At the PET-OMAD-S (machine-learned potential) level, CuRu4 (C2/m) shows an enthalpy of formation of 0.22 eV atom⁻¹. At the r2SCAN+rVV10 level, P63/mmc Ti3Al(10-10) on R-3m RbNdSe2(0001) (remark: this method failed a lab check: work of separation) shows a work of separation W_sep of 0.24 J m⁻². According to r2SCAN meta-GGA, Ca2(PO4)Cl (Pbcm) (at 600 K) has a phonon frequency below which 50% of the heat is carried of 81 cm⁻¹ and a phonon frequency below which 90% of the heat is carried of 275 cm⁻¹. According to r2SCAN+U, orthorhombic SmTiO3 has a √⟨u_a²⟩ of O at 298 K of 0.079 Å, a root mean square displacement (RMSD) of O along the crystallographic b axis at 298 K of 0.079 Å and a r.m.s. amplitude of thermal vibration of O along the c-axis at T = 298 K of 0.078 Å. At the r2SCAN+rVV10 level, Sb2S3 (antimony sulfide) (P21/c) shows an enthalpy of formation of -0.29 eV atom⁻¹. Measurements on Sb2S3 (amorphous) find a formation enthalpy of -147 kJ/mol (298 K). According to r2SCAN meta-GGA, the (0001) facet of Sr3(BO3)As (P63/mmc) (half a layer of As termination above Sr, from the bulk band edges) has a surface EA of 3.10 eV. According to r2SCAN+rVV10, cubic sodium antimonide has a per-atom electron population of the occupied Sb(5s) states of 1.7, a centre of gravity of the occupied Sb 5s states with respect to the top of the valence band of -7.96 eV, a per-atom electron population of the occupied Sb(5p) states of 4.8 and a centre of gravity of the occupied Sb 5p states with respect to the top of the valence band of -1.05 eV. At the r2SCAN+rVV10 level, Fe2HfSe4 (P-1) shows a calculated density of 6.25 g cm⁻³, an energy relative to competing phases of 24 meV atom⁻¹ and a cohesive energy per atom of 4.76 eV atom⁻¹. At the r2SCAN+rVV10 level, Ag2Zn3SiAs4 (P1) shows a magnetization M of 0.00 μB/atom. According to r2SCAN+rVV10, a film of SrSnO3(001) (Pnma) on SnO2(100) (P42/mnm) has a work of separation W_sep of 2.32 J m⁻², a shortest interatomic distance across the interface of 2.00 Å and an interface dipole Δ of -1.69 eV. At the DFT (PBEsol) level, Ca2SiAl (Cmcm) (on the lattice of Ca2GaAl) shows a λ of 0.653 and an electronic MFP λe (T = 300 K) of 3.663 nm. According to HSE06 + spin-orbit coupling, mobile holes (h⁺) in CaB2S3O13 (P21/m) (remark: The holes are so heavy that they may hop rather than move in bands, which the calculation assumes) has a Seebeck coefficient at 300 K and a carrier concentration of 1e+18 cm⁻³ of 745 μV K⁻¹, a Seebeck coefficient at 300 K and a carrier concentration of 1e+19 cm⁻³ of 547 μV K⁻¹, a Seebeck coefficient at 300 K and a carrier concentration of 1e+20 cm⁻³ of 350 μV K⁻¹ and a Seebeck coefficient at 300 K and a carrier concentration of 1e+21 cm⁻³ of 156 μV K⁻¹. At the HSE06 hybrid DFT level, a complex of Sn on the Ge site and interstitial F in zinc-blende Si0.5Ge0.5 (ordered alloy phase) (remark: Sn_Ge(0) can rearrange into a lower defect; F_i can rearrange into a lower defect) shows a binding energy of the complex (Fermi energy at mid-gap, positive means attraction) of 0.04 eV and a binding energy of the complex (Fermi energy at the conduction band edge, positive means attraction) of 0.04 eV. According to r2SCAN+rVV10, C9H10CeNO12 (P-1) has an in-plane electron effective mass of 5.2 m₀, an electron effective mass mn* (density of states) of 6.9 m₀, an effective conduction band density of states (300 K) of 4.5e+20 cm^-3, a CB1–CB2 separation within the CBM spin channel of 0.16 eV, a hole density-of-states effective mass of 24 m₀ and a hole effective density of states (Nv) at 300 K of 3e+21 cm^-3. At the r2SCAN+rVV10 with HSE06 band edges level, Ca3V2O8(100) (C2/m)/Si2N2O(110) (Cmc21) shows a valence-band offset (film minus the substrate) of -1.18 eV and a conduction-band offset (film minus the substrate) of -2.83 eV. At the HSE06 + spin-orbit coupling level, free carriers (electrons) in monoclinic lithium carbonate shows a Seebeck coefficient at 900 K and a carrier concentration of 1e+18 cm⁻³ of -734 μV K⁻¹, a Seebeck coefficient at 900 K and a carrier concentration of 1e+19 cm⁻³ of -535 μV K⁻¹, a Seebeck coefficient at 900 K and a carrier concentration of 1e+20 cm⁻³ of -338 μV K⁻¹ and a Seebeck coefficient at 900 K and a carrier concentration of 1e+21 cm⁻³ of -150 μV K⁻¹.